{"formula": "LaPt4Ga2Al", "sg": "R-3m", "xc": "r²SCAN", "colour CIELAB (L*)": 83, "colour CIELAB (a*)": -1, "colour CIELAB (b*)": 12, "colour CIELAB (C*)": 12}